Calculated properties

r²SCAN+rVV10 run on Sc2TmTl3Te6 (C2/m, No. 12) finished: electron density of states mass = 4.0 m_e, effective density of conduction states at 300 K = 2e+20 per cm³, distance to the next conduction band = 0.06 eV, hole mass = 0.20 m_e, hole density of states mass = 0.21 m_e, effective density of valence states at 300 K = 2.4e+18 per cm³
r2SCAN meta-GGA run on BeBaS2 (Ama2, No. 40) finished: electron density of states mass = 2.5 m_e, effective density of conduction states at 300 K = 9.7e+19 per cm³, distance to the next conduction band = 0.15 eV, hole mass = 1.0 m_e, hole density of states mass = 2.4 m_e, effective density of valence states at 300 K = 9.4e+19 per cm³
r²SCAN+rVV10 run on C5H7Cl2N5O (Pnma) finished: electron density of states mass = 7.1 m_e, effective density of conduction states at 300 K = 4.7e+20 per cm³, distance to the next conduction band = 0.00 eV, hole mass = 4.2 m_e, hole density of states mass = 9.2 m_e, effective density of valence states at 300 K = 7e+20 per cm³
r2SCAN meta-GGA run on MgLiKO2 (C2/m, No. 12) finished: electron density of states mass = 0.46 m_e, effective density of conduction states at 300 K = 7.9e+18 per cm³, distance to the next conduction band = 2.11 eV, hole mass = 4.5 m_e, hole density of states mass = 8.9 m_e, effective density of valence states at 300 K = 6.7e+20 per cm³
r²SCAN+rVV10 run on K3PS3 (P2_13, No. 198) finished: electron density of states mass = 7.4 m_e, effective density of conduction states at 300 K = 5e+20 per cm³, distance to the next conduction band = 0.00 eV, hole mass = 13 m_e, hole density of states mass = 16 m_e, effective density of valence states at 300 K = 1.7e+21 per cm³
r²SCAN+rVV10 run on Pu2Cs3Cl8 (P-1, No. 2) finished: electron density of states mass = 7.1 m_e, effective density of conduction states at 300 K = 4.8e+20 per cm³, distance to the next conduction band of its spin = 0.17 eV, distance to the conduction bottom of the other spin = 1.34 eV, hole density of states mass = 14 m_e, effective density of valence states at 300 K = 1.3e+21 per cm³
r²SCAN+rVV10 run on C8H20Ga2O2 (P-1, No. 2) finished: electron density of states mass = 0.77 m_e, effective density of conduction states at 300 K = 1.7e+19 per cm³, distance to the next conduction band = 0.63 eV, hole mass = 7.8 m_e, hole density of states mass = 6.4 m_e, effective density of valence states at 300 K = 4e+20 per cm³
r²SCAN+rVV10 run on YTlSe2 (P6_3/mmc, No. 194) finished: electron density of states mass = 0.81 m_e, effective density of conduction states at 300 K = 1.8e+19 per cm³, distance to the next conduction band = 0.08 eV, hole mass = 0.30 m_e, hole density of states mass = 0.33 m_e, effective density of valence states at 300 K = 4.7e+18 per cm³
r²SCAN+rVV10 run on Tm3HoTl4S8 (R-3m, No. 166) finished: electron density of states mass = 1.1 m_e, effective density of conduction states at 300 K = 2.8e+19 per cm³, distance to the next conduction band = 0.04 eV, hole mass = 0.36 m_e, hole density of states mass = 0.42 m_e, effective density of valence states at 300 K = 6.8e+18 per cm³
r²SCAN+rVV10 run on Sr4OI6 (P6_3mc, No. 186) finished: electron density of states mass = 1.7 m_e, effective density of conduction states at 300 K = 5.4e+19 per cm³, distance to the next conduction band = 0.00 eV, hole mass = 2.3 m_e, hole density of states mass = 2.1 m_e, effective density of valence states at 300 K = 7.7e+19 per cm³
r2SCAN meta-GGA run on La3CmO7 (Cmcm, No. 63) finished: electron density of states mass = 3.4 m_e, effective density of conduction states at 300 K = 1.6e+20 per cm³, distance to the next conduction band of its spin = 0.00 eV, distance to the conduction bottom of the other spin = 1.92 eV, hole mass = 1.6 m_e, hole density of states mass = 1.1 m_e
r²SCAN+rVV10 run on AsF3 (Pna2_1, No. 33) finished: electron density of states mass = 3.2 m_e, effective density of conduction states at 300 K = 1.4e+20 per cm³, distance to the next conduction band = 0.00 eV, hole mass = 2.0 m_e, hole density of states mass = 2.0 m_e, effective density of valence states at 300 K = 7.3e+19 per cm³
r²SCAN+rVV10 run on CsGeSbTe3 (P21/m) finished: electron density of states mass = 0.81 m_e, effective density of conduction states at 300 K = 1.8e+19 per cm³, distance to the next conduction band = 0.34 eV, hole mass = 0.50 m_e, hole density of states mass = 1.5 m_e, effective density of valence states at 300 K = 4.6e+19 per cm³
r2SCAN meta-GGA run on Ca2P2Se6 (P2_1/c, No. 14) finished: electron density of states mass = 2.4 m_e, effective density of conduction states at 300 K = 9.4e+19 per cm³, distance to the next conduction band = 0.00 eV, hole mass = 1.8 m_e, hole density of states mass = 4.1 m_e, effective density of valence states at 300 K = 2.1e+20 per cm³
r2SCAN meta-GGA run on ZnCuSi2O6 (C2/c, No. 15) finished: electron density of states mass = 12 m_e, effective density of conduction states at 300 K = 1e+21 per cm³, distance to the next conduction band of its spin = 2.33 eV, hole mass = 9.6 m_e, hole density of states mass = 12 m_e, effective density of valence states at 300 K = 1e+21 per cm³
r²SCAN+U+rVV10 run on CoCaCs2Cl6 (Fm-3m, No. 225) finished: electron density of states mass = 11 m_e, effective density of conduction states at 300 K = 8.9e+20 per cm³, distance to the next conduction band of its spin = 0.62 eV, hole mass = 4.6 m_e, hole density of states mass = 10 m_e, effective density of valence states at 300 K = 8.1e+20 per cm³